| Compound | Space group | Method | Result |
|---|---|---|---|
| NbS | P-6m2 | SCAN | conventional cell volume 31.51 Å³; number of formula units Z 1; volume per atom 15.76 Å³ |
| LiNbO3-type SnMgO₃ | - | rigid-ion Morse (force field) | conventional cell volume (hexagonal axes) 336.7 Å³; number of atoms in the cell 30; volume per atom 11.22 Å³ |